EuCu2Sn2 [C2/m], fixed CaCu2Sn2 cell by MACE-MPA-0 (machine-learned potential) => min. optical phonon freq. at Γ (imag. as negative) 69.04 1/cm
KLi2SbS4 [I-42m], under +1.5% shear between [110] and [001] by r2SCAN => min. optical phonon freq. at Γ (imag. as negative) 89.33 1/cm, average ε∞ 4.118, directionally averaged long-wavelength refractive index 2.029
ZrSn2Ga [I4/mmm] by LDA => min. optical phonon freq. at Γ (imag. as negative) 79.90 1/cm
In2Si [C2/m] by PET-OMAD-S (machine-learned potential) => min. optical phonon freq. at Γ (imag. as negative) 24.89 1/cm